Simulation summary

With LDA, we obtain for Ge₅SSe₃Te [R3m, No. 160] a unit cell volume (hexagonal axes) of 654.7 Å³, a number of formula units Z of 3 and a volume per atom of 21.82 Å³.

With r2SCAN+rVV10, we obtain for C₄H₁₂F₁₀N₂Th₂ [P2₁/c, No. 14] a unit cell volume of 549.6 Å³, a number of formula units Z of 2 and a volume per atom of 9.160 Å³.

With GGA-PBEsol, we obtain for zircon-type LuPO4 [I41/amd] a unit cell volume of 274.8 Å³ and a number of atoms in the cell of 24.

With mBEEF, we obtain for Cs2MoOBr5 [I4mm] a unit cell volume (18 atoms) of 659.2 Å³ and a volume per atom of 36.62 Å³.

With HSE, we obtain for CaMg₂NSb [P4/mmm, No. 123] a unit cell volume (5 atoms) of 92.61 Å³ and a volume per atom of 18.52 Å³.

Calculations on rocksalt MgO with rSCAN yield a unit cell volume of 74.24 Å³ and a number of formula units Z of 4.

Calculations on Ti2Ni4InGa [P4/mmm] with GGA-PBEsol yield a unit cell volume of 105.9 Å³, a number of atoms in the cell of 8 and a volume per atom of 13.24 Å³.

Calculations on Tl₄SiS₄ [Cc, No. 9] with r2SCAN+rVV10 yield a unit cell volume of 970.2 Å³ and a number of formula units Z of 4.